Hg2Y in P6/mmm
functional: DFT (r2SCAN)
resistivity–mean free path product along the worst axis: 18.1 ×10⁻¹⁶ Ω m²
transport spin polarization: 13 %

BiO6PtSr in P312
functional: DFT (r2SCAN)
resistivity–mean free path product along the worst axis: 83.5 ×10⁻¹⁶ Ω m²
transport spin polarization: -100 %

YbGa2Ge3 in Cmc21
functional: DFT (r2SCAN)
resistivity–mean free path product along the worst axis: 193 ×10⁻¹⁶ Ω m²

Pd4Sb3Sn in Imm2
functional: DFT (r2SCAN)
resistivity–mean free path product along the worst axis: 15.0 ×10⁻¹⁶ Ω m²

NiPdRh4 in P4/mmm
functional: DFT (r2SCAN)
resistivity–mean free path product along the worst axis: 7.23 ×10⁻¹⁶ Ω m²
transport spin polarization: -16 %

Nb2RuSi2 in P4/mbm
functional: DFT (r2SCAN)
resistivity–mean free path product along the worst axis: 86.8 ×10⁻¹⁶ Ω m²

BaLa2NbN4 in Cmcm
functional: DFT (r2SCAN)
resistivity–mean free path product along the worst axis: 42.1 ×10⁻¹⁶ Ω m²

Hf2Zr4Ga3C3 in C2/c
functional: DFT (r2SCAN)
resistivity–mean free path product along the worst axis: 71.5 ×10⁻¹⁶ Ω m²

Ca2La2Pt3 in R-3m
functional: DFT (r2SCAN)
resistivity–mean free path product along the worst axis: 22.5 ×10⁻¹⁶ Ω m²

GaSr in Cmcm
functional: DFT (r2SCAN)
resistivity–mean free path product along the worst axis: 35.7 ×10⁻¹⁶ Ω m²

SrCu2As2 in I4/mmm
functional: DFT (r2SCAN)
resistivity–mean free path product along the worst axis: 26.0 ×10⁻¹⁶ Ω m²

CaLaSr2 in P4mm
functional: DFT (r2SCAN)
resistivity–mean free path product along the worst axis: 459 ×10⁻¹⁶ Ω m²

CaNi9Y2 in R-3m
functional: DFT (r2SCAN)
resistivity–mean free path product along the worst axis: 21.7 ×10⁻¹⁶ Ω m²
transport spin polarization: -5 %

MnCoGa2 in I4/mmm
functional: DFT (r2SCAN)
resistivity–mean free path product along the worst axis: 46.4 ×10⁻¹⁶ Ω m²

Sc2FePdC in P4/mmm
functional: DFT (r2SCAN)
resistivity–mean free path product along the worst axis: 15.0 ×10⁻¹⁶ Ω m²

PdPt9Sn2 in P4/mmm
functional: DFT (r2SCAN)
resistivity–mean free path product along the worst axis: 13.1 ×10⁻¹⁶ Ω m²

BaCaPd4Sn2 in P-6m2
functional: DFT (r2SCAN)
resistivity–mean free path product along the worst axis: 68.8 ×10⁻¹⁶ Ω m²

Au8Ga2Si in C2/m
functional: DFT (r2SCAN)
resistivity–mean free path product along the worst axis: 18.4 ×10⁻¹⁶ Ω m²

Co2SnY6 in Immm
functional: DFT (r2SCAN)
resistivity–mean free path product along the worst axis: 74.1 ×10⁻¹⁶ Ω m²
transport spin polarization: 35 %

BiIn4Se8Sn in R3m
functional: r²SCAN+rVV10
resistivity–mean free path product along the worst axis: 61.6 ×10⁻¹⁶ Ω m²

CuPt6W in P4/mmm
functional: DFT (r2SCAN)
resistivity–mean free path product along the worst axis: 16.9 ×10⁻¹⁶ Ω m²

Ge2NiSm in Cmcm
functional: DFT (r2SCAN)
resistivity–mean free path product along the worst axis: 23.8 ×10⁻¹⁶ Ω m²

Au4InBi2Sb in I4/mmm
functional: r²SCAN+rVV10
resistivity–mean free path product along the worst axis: 9.60 ×10⁻¹⁶ Ω m²

magnesium silver antimonide in Pnma
functional: DFT (r2SCAN)
resistivity–mean free path product along the worst axis: 145 ×10⁻¹⁶ Ω m²